Rh2SbTe (P-6m2) by r2SCAN → spectral extent of optical hyperbolicity 0.00 eV, ⟨ε2^inter⟩ (800–2500 nm) 30
Bi (Cmmm) by r2SCAN+rVV10 → spectral extent of optical hyperbolicity 0.00 eV, ⟨ε2^inter⟩ (800–2500 nm) 47
Sr₂Pt₃AuGe₄ (P-4m2, tetragonal) by r2SCAN → spectral extent of optical hyperbolicity 0.00 eV, ⟨ε2^inter⟩ (800–2500 nm) 35
Sn₄Bi₂P (R-3m, rhombohedral) by r2SCAN+rVV10 → spectral extent of optical hyperbolicity 0.00 eV, ⟨ε2^inter⟩ (800–2500 nm) 102
V₄W₄Mo₅ (C2/m, monoclinic) by r2SCAN → spectral extent of optical hyperbolicity 0.00 eV, ⟨ε2^inter⟩ (800–2500 nm) 41
La4Cu2In5 (P2/m) by r2SCAN → spectral extent of optical hyperbolicity 0.00 eV, ⟨ε2^inter⟩ (800–2500 nm) 37
NiPdCuSn (I-4m2, tetragonal) by r2SCAN → spectral extent of optical hyperbolicity 0.00 eV, ⟨ε2^inter⟩ (800–2500 nm) 17
PdAuSb (I4mm, tetragonal) by r2SCAN → spectral extent of optical hyperbolicity 0.00 eV, ⟨ε2^inter⟩ (800–2500 nm) 27
SrAg₄In₂Al (R-3m, rhombohedral) by r2SCAN → spectral extent of optical hyperbolicity 0.31 eV, ⟨ε2^inter⟩ (800–2500 nm) 33
Y₂Mg₂Ag (I4/mmm, tetragonal) by r2SCAN → spectral extent of optical hyperbolicity 0.00 eV, ⟨ε2^inter⟩ (800–2500 nm) 35
Li₃Pt₂As (I4₁/amd, tetragonal) by r2SCAN → spectral extent of optical hyperbolicity 0.00 eV, ⟨ε2^inter⟩ (800–2500 nm) 30
CaMg₂Zn (P4/nmm, tetragonal) by r2SCAN → spectral extent of optical hyperbolicity 0.00 eV, ⟨ε2^inter⟩ (800–2500 nm) 44
LuPdSn (P-62m, hexagonal) by r2SCAN → spectral extent of optical hyperbolicity 0.00 eV, ⟨ε2^inter⟩ (800–2500 nm) 23
NaZn₅ (P6/mmm, hexagonal) by r2SCAN → spectral extent of optical hyperbolicity 0.00 eV, ⟨ε2^inter⟩ (800–2500 nm) 50
ordered BaAu₂Sn₁.₅Ge₀.₅ (P-4m2, tetragonal) by r2SCAN → spectral extent of optical hyperbolicity 0.00 eV, ⟨ε2^inter⟩ (800–2500 nm) 30
Zr₂PdZn₂ (C2/m, monoclinic) by r2SCAN → spectral extent of optical hyperbolicity 0.00 eV, ⟨ε2^inter⟩ (800–2500 nm) 48
ZrAg₂ (I4/mmm, tetragonal) by r2SCAN → spectral extent of optical hyperbolicity 0.00 eV, ⟨ε2^inter⟩ (800–2500 nm) 30
Pt₃CuAg₂ (P-3m1, trigonal) by r2SCAN → spectral extent of optical hyperbolicity 0.00 eV, ⟨ε2^inter⟩ (800–2500 nm) 31
YPt₄ (Imma, orthorhombic) by r2SCAN → spectral extent of optical hyperbolicity 0.00 eV, ⟨ε2^inter⟩ (800–2500 nm) 45
La₃Y₂Au₃ (Immm, orthorhombic) by r2SCAN → spectral extent of optical hyperbolicity 0.00 eV, ⟨ε2^inter⟩ (800–2500 nm) 37
La₆CoPdPt₂ (R3, rhombohedral) by r2SCAN → spectral extent of optical hyperbolicity 0.00 eV, ⟨ε2^inter⟩ (800–2500 nm) 38
MgAg₂Ga₂ (R-3m, rhombohedral) by r2SCAN → spectral extent of optical hyperbolicity 0.00 eV, ⟨ε2^inter⟩ (800–2500 nm) 33
ScPd₂Ga (P6₃/mmc, hexagonal) by r2SCAN → spectral extent of optical hyperbolicity 0.00 eV, ⟨ε2^inter⟩ (800–2500 nm) 27
Ca₄IrZn (C2/c, monoclinic) by r2SCAN → spectral extent of optical hyperbolicity 0.00 eV, ⟨ε2^inter⟩ (800–2500 nm) 38
Zn₇Ga₃ (C2/m, monoclinic) by r2SCAN → spectral extent of optical hyperbolicity 0.00 eV, ⟨ε2^inter⟩ (800–2500 nm) 37
ordered Mg₀.₈Zn₀.₂Pt₃ (P4/mmm, tetragonal) by r2SCAN → spectral extent of optical hyperbolicity 0.00 eV, ⟨ε2^inter⟩ (800–2500 nm) 34
Cu₂MgMnS₄ (I-42m, tetragonal) by r2SCAN → spectral extent of optical hyperbolicity 0.00 eV, ⟨ε2^inter⟩ (800–2500 nm) 13
MgCu₅Al₇ (Imm2, orthorhombic) by r2SCAN → spectral extent of optical hyperbolicity 0.00 eV, ⟨ε2^inter⟩ (800–2500 nm) 62
Sc₂Rh₃In (P4/mmm, tetragonal) by r2SCAN → spectral extent of optical hyperbolicity 0.00 eV, ⟨ε2^inter⟩ (800–2500 nm) 45
Ni₄AlGe (Pmc2₁, orthorhombic) by r2SCAN → spectral extent of optical hyperbolicity 0.00 eV, ⟨ε2^inter⟩ (800–2500 nm) 54
LaAg₁₀Al₂ (Fmmm, orthorhombic) by r2SCAN → spectral extent of optical hyperbolicity 0.00 eV, ⟨ε2^inter⟩ (800–2500 nm) 56
YNiGaAl3 (Cmcm) by r2SCAN → spectral extent of optical hyperbolicity 0.00 eV, ⟨ε2^inter⟩ (800–2500 nm) 37